DFT results

| Crystal | Symmetry | Case | Theory | Remark | Result |
|---|---|---|---|---|---|
| non-crystalline Te77Ga23 | - | - | r2SCAN+rVV10 | a learned potential made the glass | specific mass 5.46 g/cm3 |
| Fe3OF5 | No. 12 | at 300 kelvin | r2SCAN+U | - | phonon frequency below which 50% of the heat is carried 75 1/cm; phonon frequency below which 90% of the heat is carried 199 1/cm |